{"formula": "tetragonal potassium manganese fluoride K₄Mn₃F₁₂", "sg": "No. 141", "xc": "r2SCAN+U", "CBM effective mass [m_0]": 12.00}
{"formula": "Mn3Al9Si", "sg": "P63/mmc", "xc": "r²SCAN", "dν/dP of the highest-wavenumber mode [cm-1/GPa]": 5.6, "Grueneisen coefficient of the highest-lying vibrational mode": 1.56, "smallest Gruneisen parameter of phonon modes at 50 cm-1 and above": 0.91, "modulus of volume elasticity [GPa]": 116}
{"formula": "A15 IrV₃", "sg": "No. 223", "case": "Zn atom occupying an Ir lattice site (Zn_Ir), sublattice concentration 1/8", "xc": "SevenNet-0 (machine-learned potential)", "substitution energy E_sub [eV]": 1.54}
{"formula": "tetragonal FeEuOSe", "sg": "No. 129", "xc": "r²SCAN", "PDOS(EF) of europium 5d orbitals per eV per atom of Eu": 0.10, "PDOS(EF) of europium 4f orbitals per eV per atom of Eu": 1.71, "PDOS(EF) of iron 3d orbitals per eV per atom of Fe": 1.34, "PDOS(EF) of oxygen 2p orbitals per eV per atom of O": 0.14, "PDOS(EF) of selenium 4p orbitals per eV per atom of Se": 0.14}
{"formula": "C14H13IN2PdS", "sg": "P-1", "xc": "r2SCAN+rVV10 shifted to the HSE06 gap", "refractive index at 589 nm for light polarized at 26° to a": 1.73, "n (λ = 589 nm, E at 25° to b)": 2.37, "principal index of refraction at λ = 589 nm with vibration direction 42° from c": 2.96}
{"formula": "antiperovskite BiSr₃N", "case": "N self-interstitial (Nᵢ)", "xc": "r2SCAN+rVV10 with HSE06 band edges", "ε(+/0) − Ev [eV]": 0.51, "Ec − ε(+/0) [eV]": 0.41, "ε(0/-) − Ev [eV]": 0.70, "Ec − ε(0/-) [eV]": 0.23}
{"formula": "Tb2CoGa8", "sg": "P4/mmm", "xc": "r²SCAN", "PDOS(EF) of terbium 5d orbitals per eV per atom of Tb": 0.35, "PDOS(EF) of cobalt 3d orbitals per eV per atom of Co": 0.65, "PDOS(EF) of gallium 4s orbitals per eV per atom of Ga": 0.066, "PDOS(EF) of gallium 4p orbitals per eV per atom of Ga": 0.19}
{"formula": "monoclinic strontium manganese chloride SrMnCl₆", "sg": "No. 15", "xc": "r2SCAN+U+rVV10", "volume magnetization μ0M [T]": 0.18}